DFT results

TaVMn2Ir2Al2 [P-4m2]
functional: r2SCAN meta-GGA
volume-normalized absorption cross section of a small nanosphere in water (400–700 nm): 5.7 μm²/μm³
volume-normalized absorption cross section of a small nanosphere in water (700–1350 nm): 0.89 μm²/μm³

Ga$_2$Zn$_5$Au [Cm]
functional: r2SCAN meta-GGA
volume-normalized absorption cross section of a small nanosphere in water (400–700 nm): 9.3 μm²/μm³
volume-normalized absorption cross section of a small nanosphere in water (700–1350 nm): 2.8 μm²/μm³

Fe3Ge [Pmmn]
functional: r2SCAN meta-GGA
volume-normalized absorption cross section of a small nanosphere in water (400–700 nm): 17 μm²/μm³
volume-normalized absorption cross section of a small nanosphere in water (700–1350 nm): 5.5 μm²/μm³

GaZn$_4$Ni$_5$ [P4/mmm]
functional: r2SCAN meta-GGA
volume-normalized absorption cross section of a small nanosphere in water (400–700 nm): 26 μm²/μm³
volume-normalized absorption cross section of a small nanosphere in water (700–1350 nm): 5.7 μm²/μm³

La2PdPt3In2 [P3m1]
functional: r2SCAN meta-GGA
volume-normalized absorption cross section of a small nanosphere in water (400–700 nm): 22 μm²/μm³
volume-normalized absorption cross section of a small nanosphere in water (700–1350 nm): 5.8 μm²/μm³

Nb$_2$AuSe$_4$ [P3m1]
functional: r²SCAN+rVV10
volume-normalized absorption cross section of a small nanosphere in water (400–700 nm): 8.0 μm²/μm³
volume-normalized absorption cross section of a small nanosphere in water (700–1350 nm): 3.2 μm²/μm³

Ga$_4$Ir$_2$NiCa [R-3m]
functional: r2SCAN meta-GGA
volume-normalized absorption cross section of a small nanosphere in water (400–700 nm): 20 μm²/μm³
volume-normalized absorption cross section of a small nanosphere in water (700–1350 nm): 5.5 μm²/μm³

Ca2Pd4Sn3 [Cmce]
functional: r2SCAN meta-GGA
volume-normalized absorption cross section of a small nanosphere in water (400–700 nm): 30 μm²/μm³
volume-normalized absorption cross section of a small nanosphere in water (700–1350 nm): 4.6 μm²/μm³

Ga$_2$Ru$_3$Nb [P4/mmm]
functional: r2SCAN meta-GGA
volume-normalized absorption cross section of a small nanosphere in water (400–700 nm): 8.1 μm²/μm³
volume-normalized absorption cross section of a small nanosphere in water (700–1350 nm): 4.5 μm²/μm³

Sc2PtIn8 [P4/mmm]
functional: r2SCAN meta-GGA
volume-normalized absorption cross section of a small nanosphere in water (400–700 nm): 13 μm²/μm³
volume-normalized absorption cross section of a small nanosphere in water (700–1350 nm): 4.0 μm²/μm³

HfCuSi [Pnma]
functional: r2SCAN meta-GGA
volume-normalized absorption cross section of a small nanosphere in water (400–700 nm): 13 μm²/μm³
volume-normalized absorption cross section of a small nanosphere in water (700–1350 nm): 5.8 μm²/μm³

HfSc$_3$ [Imm2]
functional: r2SCAN meta-GGA
volume-normalized absorption cross section of a small nanosphere in water (400–700 nm): 15 μm²/μm³
volume-normalized absorption cross section of a small nanosphere in water (700–1350 nm): 5.7 μm²/μm³

GaRh$_5$Hf$_2$B$_2$ [P4/mbm]
functional: r2SCAN meta-GGA
volume-normalized absorption cross section of a small nanosphere in water (400–700 nm): 12 μm²/μm³
volume-normalized absorption cross section of a small nanosphere in water (700–1350 nm): 4.5 μm²/μm³

Ag$_2$RhCa$_8$ [C2/m]
functional: r2SCAN meta-GGA
volume-normalized absorption cross section of a small nanosphere in water (400–700 nm): 54 μm²/μm³
volume-normalized absorption cross section of a small nanosphere in water (700–1350 nm): 6.2 μm²/μm³

BaGeP [Pmma]
functional: r²SCAN+rVV10
volume-normalized absorption cross section of a small nanosphere in water (400–700 nm): 16 μm²/μm³
volume-normalized absorption cross section of a small nanosphere in water (700–1350 nm): 14 μm²/μm³

Zn$_2$Ni$_3$Ge [Cmmm]
functional: r2SCAN meta-GGA
volume-normalized absorption cross section of a small nanosphere in water (400–700 nm): 25 μm²/μm³
volume-normalized absorption cross section of a small nanosphere in water (700–1350 nm): 7.5 μm²/μm³

NiCaAs$_2$ [P4/nmm]
functional: r2SCAN meta-GGA
volume-normalized absorption cross section of a small nanosphere in water (400–700 nm): 26 μm²/μm³
volume-normalized absorption cross section of a small nanosphere in water (700–1350 nm): 4.2 μm²/μm³

AgSrSi [I-4m2]
functional: r2SCAN meta-GGA
volume-normalized absorption cross section of a small nanosphere in water (400–700 nm): 26 μm²/μm³
volume-normalized absorption cross section of a small nanosphere in water (700–1350 nm): 9.6 μm²/μm³

La3Al [Pm-3m]
functional: r2SCAN meta-GGA
volume-normalized absorption cross section of a small nanosphere in water (400–700 nm): 14 μm²/μm³
volume-normalized absorption cross section of a small nanosphere in water (700–1350 nm): 3.6 μm²/μm³

Y$_8$Si$_3$Te$_3$S [R-3m]
functional: r²SCAN+rVV10
volume-normalized absorption cross section of a small nanosphere in water (400–700 nm): 18 μm²/μm³
volume-normalized absorption cross section of a small nanosphere in water (700–1350 nm): 7.3 μm²/μm³

Sb$_3$Te [Pmm2]
functional: r²SCAN+rVV10
volume-normalized absorption cross section of a small nanosphere in water (400–700 nm): 6.4 μm²/μm³
volume-normalized absorption cross section of a small nanosphere in water (700–1350 nm): 1.4 μm²/μm³

Mo$_4$Nb$_3$Ti$_4$ [C2/m]
functional: r2SCAN meta-GGA
volume-normalized absorption cross section of a small nanosphere in water (400–700 nm): 12 μm²/μm³
volume-normalized absorption cross section of a small nanosphere in water (700–1350 nm): 3.8 μm²/μm³

CuPd$_{12}$Mg$_3$ [P4/mmm]
functional: r2SCAN meta-GGA
volume-normalized absorption cross section of a small nanosphere in water (400–700 nm): 18 μm²/μm³
volume-normalized absorption cross section of a small nanosphere in water (700–1350 nm): 4.4 μm²/μm³

Rh$_6$LaGe$_3$Sb [P-6m2]
functional: r2SCAN meta-GGA
volume-normalized absorption cross section of a small nanosphere in water (400–700 nm): 14 μm²/μm³
volume-normalized absorption cross section of a small nanosphere in water (700–1350 nm): 4.4 μm²/μm³

Al$_2$CuZr$_2$ [C2/m]
functional: r2SCAN meta-GGA
volume-normalized absorption cross section of a small nanosphere in water (400–700 nm): 19 μm²/μm³
volume-normalized absorption cross section of a small nanosphere in water (700–1350 nm): 5.7 μm²/μm³

ZrCu2 [P6/mmm]
functional: r2SCAN meta-GGA
volume-normalized absorption cross section of a small nanosphere in water (400–700 nm): 16 μm²/μm³
volume-normalized absorption cross section of a small nanosphere in water (700–1350 nm): 3.6 μm²/μm³

YOsB4 [Pbam]
functional: r2SCAN meta-GGA
volume-normalized absorption cross section of a small nanosphere in water (400–700 nm): 10 μm²/μm³
volume-normalized absorption cross section of a small nanosphere in water (700–1350 nm): 6.8 μm²/μm³

CrAg8 [I4/mmm]
functional: r2SCAN meta-GGA
volume-normalized absorption cross section of a small nanosphere in water (400–700 nm): 33 μm²/μm³
volume-normalized absorption cross section of a small nanosphere in water (700–1350 nm): 1.9 μm²/μm³

WNb$_{14}$Zr [Cmmm]
functional: r2SCAN meta-GGA
volume-normalized absorption cross section of a small nanosphere in water (400–700 nm): 13 μm²/μm³
volume-normalized absorption cross section of a small nanosphere in water (700–1350 nm): 4.4 μm²/μm³

Ni$_2$Mn$_4$GeSi [P-4m2]
functional: r2SCAN meta-GGA
volume-normalized absorption cross section of a small nanosphere in water (400–700 nm): 12 μm²/μm³
volume-normalized absorption cross section of a small nanosphere in water (700–1350 nm): 4.0 μm²/μm³

Co2PdPt [Cmmm]
functional: r2SCAN meta-GGA
volume-normalized absorption cross section of a small nanosphere in water (400–700 nm): 14 μm²/μm³
volume-normalized absorption cross section of a small nanosphere in water (700–1350 nm): 3.8 μm²/μm³

ZnIr$_3$Ca$_2$Si$_4$ [P-4m2]
functional: r2SCAN meta-GGA
volume-normalized absorption cross section of a small nanosphere in water (400–700 nm): 26 μm²/μm³
volume-normalized absorption cross section of a small nanosphere in water (700–1350 nm): 4.0 μm²/μm³